Computed values

Formula; Symmetry; Theory; Remark; Result
tetragonal BaScFe2O5; No. 129; PBE+U; -; "volume of the unit cell (18 atoms) 231.7 Å³; volume per atom 12.87 Å³"
trigonal MnFe2SnS6; No. 164; r2SCAN; -; volume of the unit cell (Z = 1) 214.2 Å³
rocksalt lead(II) sulfide; -; optB88-vdW; -; "volume of the conventional unit cell 218.9 Å³; number of formula units Z 4"
orthorhombic HfZr2Co3Zn3In3; No. 44; optB88-vdW; -; "unit-cell volume (24 atoms) 392.1 Å³; volume per atom 16.34 Å³"
tetragonal MgTaRh2; No. 123; r2SCAN-L; -; unit cell volume (Z = 1) 62.87 Å³
ZnHgSeTe; R3m; LDA; -; "volume of the unit cell (hexagonal axes) 326.5 Å³; number of atoms in the cell 12; volume per atom 27.21 Å³"
monoclinic Sc2CuAl3; No. 8; HSE12s; -; "cell volume 214.3 Å³; number of formula units Z 2"
rhombohedral MnAl2HfO6; No. 146; MACE-MPA-0 (machine-learned potential); not the ground state; "unit cell volume (hexagonal axes) 312.7 Å³; number of formula units Z 3"
tetragonal LiNbO3 (lithium niobate); No. 127; RPBE; -; cell volume (10 atoms) 117.3 Å³
orthorhombic Ti2TaC3; No. 62; PBEsol; -; "volume of the conventional unit cell 246.7 Å³; number of atoms in the cell 24"
monoclinic Mo3Al2GeSi3; No. 5; r2SCAN+rVV10; -; unit cell volume (18 atoms) 253.4 Å³
monoclinic CsLiCdSe2; No. 10; r2SCAN; -; volume of the conventional unit cell (Z = 2) 290.0 Å³